First-principles data

| Compound | Space group | Functional | Heat capacity C$_v$ at 50 K [J/(mol K)] | Heat capacity C$_v$ at 100 K [J/(mol K)] | Heat capacity C$_v$ at 200 K [J/(mol K)] | Heat capacity C$_v$ at 298 K [J/(mol K)] | Heat capacity C$_v$ at 600 K [J/(mol K)] | Heat capacity C$_v$ at 1000 K [J/(mol K)] | experiment |
|---|---|---|---|---|---|---|---|---|---|
| calcite lutetium borate (LuBO3) | - | r²SCAN | 15.0 | 36.0 | 64.0 | 81.0 | 106.5 | 117.0 | - |
| monoclinic gallium tantalate (GaTaO$_4$) | C2/m | r²SCAN | 14.4 | 45.0 | 88.2 | 111.0 | 136.8 | 144.6 | - |
| BaSnF4 | P4/nmm | r2SCAN+rVV10 | 42.6 | 85.2 | 123.6 | 136.2 | 146.4 | 148.2 | - |
| hexagonal WMo$_3$Te$_4$S$_4$ | P$\bar{6}$m2 | r2SCAN+rVV10 | 64 | 152 | 240 | 270 | 292 | 296 | - |
| tetragonal YMgRh$_4$In$_2$ | P4/mmm | r²SCAN | 57.6 | 132.0 | 177.6 | 188.8 | 196.8 | 198.4 | - |
| monoclinic Ni$_3$GeSe$_2$S$_2$ | C2 | r²SCAN | 55.2 | 113.6 | 166.4 | 183.2 | 195.2 | 197.6 | - |
| ZrSe2 | R-3m | r2SCAN+rVV10 | 24.9 | 51.6 | 67.5 | 71.4 | 73.8 | 74.4 | - |
| orthorhombic K$_2$Zn$_2$Be$_2$Si$_3$O$_{11}$ | Imma | r²SCAN | 60 | 142 | 258 | 334 | 436 | 474 | - |
| MgCr2O4 | Fd-3m | r2SCAN+U | 6.3 | 30.1 | 88.2 | 123.2 | 158.9 | 168.7 | heat capacity = 126.8 J/(mol K) (298 K) |
| cubic Zn$_4$Se$_3$S | P$\bar{4}$3m | r²SCAN | 60.8 | 124.8 | 173.6 | 187.2 | 196.0 | 198.4 | - |
| defect chalcopyrite HgAl2Se4 | I-4 | r²SCAN | 61.6 | 107.1 | 147.0 | 160.3 | 170.8 | 172.9 | - |
| cubic AgCr$_2$Se$_4$ | Fd$\bar{3}$m | r²SCAN | 54.6 | 114.8 | 154.7 | 165.2 | 172.2 | 173.6 | - |
| monoclinic InSbS$_4$ | P2/m | r2SCAN+rVV10 | 33.0 | 77.4 | 122.4 | 136.2 | 146.4 | 148.2 | - |
| CsHBrCl | Ima2 | r2SCAN+rVV10 | 50.4 | 65.2 | 74.8 | 80.8 | 91.6 | 96.0 | - |
| orthorhombic silver sodium nitrite (NaAg(NO$_2$)$_2$) | Fdd2 | r²SCAN | 53.6 | 99.2 | 133.6 | 148.0 | 174.4 | 188.0 | - |
| trigonal PdSnF$_6$ | P$\bar{3}$1c | r²SCAN | 38.4 | 87.2 | 143.2 | 168.0 | 190.4 | 196.0 | - |
| NbF5 | Pmc21 | r2SCAN+rVV10 | 36.6 | 69.0 | 102.6 | 120.0 | 139.8 | 145.8 | NbF5 (C2/m): heat capacity = 32.2 cal/(mol K) (298 K) |
| hexagonal potassium hexafluorogermanate (K$_2$GeF$_6$) | P6$_3$mc | r²SCAN | 55.8 | 106.2 | 162.0 | 188.1 | 213.3 | 220.5 | - |
| trigonal YSc$_2$N$_3$ | P$\bar{3}$m1 | r²SCAN | 8.4 | 39.6 | 92.4 | 117.6 | 140.4 | 146.4 | - |
| monoclinic Ga$_2$Si$_2$O$_7$ | P2$_1$/c | r²SCAN | 20 | 64 | 134 | 179 | 239 | 260 | - |
| Be2SnGeAs4 | I-4 | r²SCAN | 43.2 | 96.0 | 150.4 | 172.0 | 192.0 | 196.8 | - |
| rhombohedral CoBO$_3$ | R$\bar{3}$c | r2SCAN+U | 2.0 | 14.5 | 47.0 | 70.0 | 102.5 | 115.5 | - |
| CsNdO2 | P63/mmc | r²SCAN | 28.4 | 54.0 | 80.0 | 89.6 | 97.2 | 98.8 | - |
| monoclinic As$_2$Se$_2$S | C2/m | r2SCAN+rVV10 | 46.0 | 85.0 | 111.5 | 118.5 | 123.0 | 124.0 | - |